First-principles data

NiSi₂ (111) grown on GaAs (110) | r2SCAN+rVV10 (remark: this method failed a lab check: work of separation) | work of separation 1.07 J m⁻²
TiIr₃ (110) grown on ZrSe₃ (001) | r2SCAN+rVV10 (remark: this method failed a lab check: work of separation) | work of separation 2.43 J m⁻²
C2/m CuAl(001) on Pmn21 Ag3PS4(010) | r2SCAN+rVV10 (remark: this method failed a lab check: work of separation) | work of separation 1.34 J m⁻²
CuPd (110)/rutile-type SnO₂ (110) | r2SCAN+rVV10 (remark: this method failed a lab check: a work of adhesion's change between two substrates) | work of separation 1.61 J m⁻² | work of adhesion (capped at twice the metal surface energy) 1.61 J m⁻² | Young contact angle θ_Y 100 deg
ScB₁₂ (100) grown on AlN (112̄0) | r2SCAN+rVV10 (remark: this method failed a lab check: work of separation) | work of separation 3.34 J m⁻²
NiAl(110) on BaF2(110) (fluorite structure) | r2SCAN+rVV10 (remark: this method failed a lab check: a work of adhesion's change between two substrates) | work of separation 0.510 J m⁻² | work of adhesion (capped at twice the metal surface energy) 0.506 J m⁻² | Young contact angle θ_Y 138 deg
ferroelectric orthorhombic ZrO₂ (110) grown on Sr₃BiN (110) | r2SCAN+rVV10 | work of separation 1.33 J m⁻² | minimum interfacial distance 2.47 Å | interface dipole 0.54 eV
MgAl₂Se₄ (0001) grown on Ag₂O (100) | r2SCAN+rVV10 | work of separation 0.573 J m⁻² | minimum interfacial distance 2.72 Å | interface dipole -0.442 eV
Ca (100) grown on Cr₃C₂ (001) | r2SCAN+rVV10 | work of separation 1.95 J m⁻² | minimum interfacial distance 2.86 Å | ΔΦ (Ca relative to Cr₃C₂) -1.95 eV
Pb(111) on TiO2-ended BaTiO3(001) (cubic perovskite structure) | r2SCAN+rVV10 (remark: this method failed a lab check: a work of adhesion's change between two substrates) | work of separation 0.630 J m⁻² | work of adhesion (capped at twice the metal surface energy) 0.626 J m⁻² | Young contact angle θ_Y 69.8 deg
MgGeP₂ (100) grown on BaTe (100) | r2SCAN+rVV10 | work of separation 0.45 J m⁻² | minimum interfacial distance 2.55 Å | interface dipole 1.82 eV
Ni₂B (110) grown on Fe₃Al₂Si₄ (010) | r2SCAN+rVV10 | work of separation 4.30 J m⁻² | minimum interfacial distance 2.18 Å | ΔΦ (Ni₂B relative to Fe₃Al₂Si₄) 0.88 eV